Computed values

- In₅Ga₃As₈ in Pm, no. 6, neutral gallium on the indium site (GaIn) (site 2 of 5), 32-atom cell, from the pure elements: r2SCAN meta-GGA formation enthalpy -0.06 eV
- TaNb₂MoS₈ in Cm, no. 8, neutral tantalum on the niobium site (TaNb) (site 2 of 2), 24-atom cell, from the pure elements: r2SCAN+D3(BJ) formation enthalpy 0.00 eV
- Zn₅SeS₄ in I4̄, no. 82, neutral zinc vacancy (VZn), Zn-rich: r2SCAN+rVV10 formation enthalpy 4.33 eV
- RuCo₃Si₈ in Fmmm, no. 69, neutral ruthenium on the silicon site (RuSi), 24-atom cell, from the pure elements: HSE06 hybrid DFT (remark: doubtful: it includes the strain energy of another functional's geometry) formation enthalpy 0.70 eV